According to r2SCAN+rVV10, C12H18N8O6 (space group P-1, no. 2) has an occupation n_2p per C atom of 2.6, a mean energy of the filled carbon 2p states measured from the valence band edge of -5.06 eV, an occupation n_1s per H atom of 0.6, a mean energy of the filled hydrogen 1s states measured from the valence band edge of -5.71 eV, an occupation n_2p per O atom of 4.5 and a mean energy of the filled oxygen 2p states measured from the valence band edge of -3.02 eV.

According to HSE06, NaSi2N3 (space group Cmc21) has a calculated smallest direct band-gap energy E_g,dir of 5.89 eV.